DFT results

r2SCAN predicts that Zr3PdPt2ZnAl2 (Amm2) has a R at λ = 450 nm of 52 %, a R at λ = 550 nm of 58 %, a R at λ = 633 nm of 60 % and a R at λ = 650 nm of 60 %.